Task: estimate the DFT-PBEsol result for rock-salt neptunium monophosphide.
Answer: density 10.56 g cm⁻³, mean nearest-neighbour (NN) spacing 2.762 Å, lattice constant a 5.524 Å and average nearest-neighbor distance at the 6-coordinate P site 2.762 Å
When NpP (Fm-3m) is measured, a = 5.615 Å (NaCl type).

Task: estimate the DFT (r2SCAN) result for cubic ZnCo3C (Pm-3m, No. 221).
Answer: density 8.20 g cm⁻³, energy relative to competing phases 122 meV atom⁻¹, cohesive energy 4.55 eV per atom and Fermi-level density of states 0.38 per eV per atom

Task: estimate the DFT (r2SCAN) result for cubic GaInSc6B2 (Fm-3m, No. 225).
Answer: density 3.94 g cm⁻³, energy relative to competing phases 139 meV atom⁻¹, cohesive energy 4.63 eV per atom and Fermi-level density of states 0.86 per eV per atom

Task: estimate the DFT (r2SCAN) result for rhombohedral Cr6TeO12 (R-3, No. 148).
Answer: density 4.70 g cm⁻³, cohesive energy 4.98 eV per atom and Fermi-level density of states 0.277 per eV per atom

Q: What does DFT (r2SCAN) give for amorphous Ni55Zr26N10W9 (remark: a learned potential made the glass)?
A: The density is 9.027 g cm⁻³ and the energy of formation from the elements is -0.376 eV per atom.

Q: What does revTPSS give for KAg2PS4 (I-42m)?
A: The density is 3.81 g cm⁻³.

Task: estimate the DFT (r2SCAN) result for hexagonal In3PdRh2Mg3 (P-62m, No. 189).
Answer: density 7.620 g cm⁻³, mean nearest-neighbour (NN) spacing 2.744 Å, lattice constant a 7.607 Å, lattice constant c 3.173 Å and average nearest-neighbor distance at the 11-coordinate Pd site 2.822 Å

Q: What does r2SCAN+rVV10 give for orthorhombic NbAgSiS4 (Amm2, No. 38)?
A: The density is 4.42 g cm⁻³, the energy relative to competing phases is 121 meV atom⁻¹, the cohesive energy is 4.61 eV per atom and the Fermi-level density of states is 0.19 per eV per atom.

Task: estimate the r2SCAN+U result for monoclinic Nb7Cu3O19 (C2, No. 5).
Answer: density 5.49 g cm⁻³ and energy relative to competing phases 30 meV atom⁻¹

Q: What does a learned potential give for a-Si0.7Y0.24Ta0.06O1.91?
A: The density is 3.225 g cm⁻³, the atomic number density ρ0 is 68.593 atoms/nm³ and the mean cation coordination number is 4.624.

Q: What does r2SCAN+rVV10 give for amorphous Ge16S84 (remark: a learned potential made the glass)?
A: The density is 2.33 g cm⁻³.

Task: estimate the DFT (r2SCAN) result for tetragonal Ga3Fe2Mn4 (I4/mmm, No. 139).
Answer: density 7.33 g cm⁻³, energy relative to competing phases 56 meV atom⁻¹, cohesive energy 3.54 eV per atom and Fermi-level density of states 0.39 per eV per atom

Q: What does DFT (r2SCAN) give for tetragonal AlZrY (P4/nmm, No. 129)?
A: The density is 4.589 g cm⁻³, the mean nearest-neighbour (NN) spacing is 3.026 Å, the lattice constant a is 4.316 Å, the lattice constant c is 8.045 Å and the average nearest-neighbor distance at the 8-coordinate Zr site is 3.011 Å.

Q: What does r2SCAN+rVV10 give for a-Ta0.73Ge0.2Ga0.07O2.33 (remark: a learned potential made the glass)?
A: The density is 6.481 g cm⁻³, the elastic modulus is 74.579 GPa, the mean cation coordination number is 5.156, the avg. bond length is 1.911 Å and the energy of formation from the elements is -2.723 eV per atom.

Task: estimate the r2SCAN+U+rVV10 result for orthorhombic Fe2Bi2O5 (Pnma, No. 62).
Answer: density 8.19 g cm⁻³ and energy relative to competing phases 115 meV atom⁻¹

Q: What does r2SCAN+rVV10 give for a-In0.51Ge0.26Si0.23O1.745 (remark: a learned potential made the glass)?
A: The density is 5.10 g cm⁻³.

Q: What does DFT (r2SCAN) give for monoclinic ZnCuBaF7 (P21/c, No. 14)?
A: The density is 5.12 g cm⁻³ and the cohesive energy is 4.12 eV per atom.

Task: estimate the DFT (r2SCAN) result for a-Zr0.51Si0.15B0.2P0.14 (remark: a learned potential made the glass).
Answer: density 5.56 g cm⁻³

Q: What does r2SCAN+rVV10 give for a-Ge0.08Sb0.09Te0.83 (remark: a learned potential made the glass)?
A: The density is 5.670 g cm⁻³, the elastic modulus is 21.103 GPa, the mean coordination number is 2.436, the avg. bond length is 2.809 Å and the energy of formation from the elements is 0.079 eV per atom.

Task: estimate the DFT (r2SCAN) result for orthorhombic HfCuCsSe2S (Cmcm, No. 63).
Answer: density 6.13 g cm⁻³, energy relative to competing phases -3 meV atom⁻¹ and cohesive energy 4.53 eV per atom

Q: What does DFT (r2SCAN) give for Zr2GeO6 (C2/c)?
A: The density is 5.92 g cm⁻³, the energy relative to competing phases is 32 meV atom⁻¹ and the cohesive energy is 6.67 eV per atom.

Task: estimate the hybrid DFT (HSE06) result for Sr2MgZnP2F2 (P21/m) (2 + 2 superlattice).
Answer: density 3.960 g cm⁻³, mean nearest-neighbour (NN) spacing 2.492 Å, lattice constant a 8.206 Å, lattice parameter b 4.100 Å, lattice constant c 9.096 Å and angle between the a and c axes of the conventional cell 90.06 °

Q: What does DFT (r2SCAN) give for triclinic Sn15CrBi16O56 (P-1, No. 2)?
A: The density is 8.35 g cm⁻³, the energy relative to competing phases is 22 meV atom⁻¹ and the cohesive energy is 4.44 eV per atom.

Task: estimate the rev-vdW-DF2 result for triclinic Cu5La12Si3BSe12S16 (P1, No. 1).
Answer: density 5.20 g cm⁻³ and energy relative to competing phases 22 meV atom⁻¹

Task: estimate the DFT (r2SCAN) result for hexagonal Ca5P3F (P63/mcm, No. 193).
Answer: density 2.71 g cm⁻³

Task: estimate the r2SCAN+rVV10 result for orthorhombic Bi4TeS5 (Pmn21, No. 31).
Answer: density 6.96 g cm⁻³, energy relative to competing phases 38 meV atom⁻¹ and cohesive energy 3.19 eV per atom

Q: What does r2SCAN+rVV10 give for amorphous As43Sb19Se38 (remark: a learned potential made the glass)?
A: The density is 4.911 g cm⁻³, the elastic modulus is 19.572 GPa, the mean coordination number is 2.663, the avg. bond length is 2.548 Å and the energy of formation from the elements is -0.023 eV per atom.

Task: estimate the DFT (r2SCAN) result for hexagonal Ir2Mo2B (P63/mmc, No. 194).
Answer: density 14.69 g cm⁻³, energy relative to competing phases 349 meV atom⁻¹, cohesive energy 6.42 eV per atom and Fermi-level density of states 0.66 per eV per atom

Q: What does DFT (r2SCAN) give for cubic Zn2AuZr (Fm-3m, No. 225)?
A: The density is 10.57 g cm⁻³, the energy relative to competing phases is 104 meV atom⁻¹, the cohesive energy is 3.32 eV per atom and the Fermi-level density of states is 0.47 per eV per atom.

Q: What does r2SCAN+U give for rhombohedral V3Mg5O8 (R-3m, No. 166)?
A: The density is 4.35 g cm⁻³ and the energy relative to competing phases is 7 meV atom⁻¹.

Task: estimate the r2SCAN+rVV10 result for amorphous Al80B10Si10 oxide (remark: a learned potential made the glass).
Answer: density 2.927 g cm⁻³, elastic modulus 134.684 GPa, mean cation coordination number 4.383, avg. bond length 1.764 Å and energy of formation from the elements -3.105 eV per atom

Task: estimate the DFT (r2SCAN) result for Ti3Ni2Zn3 (R-3m).
Answer: density 6.85 g cm⁻³, energy relative to competing phases 53 meV atom⁻¹, cohesive energy 3.77 eV per atom and Fermi-level density of states 0.48 per eV per atom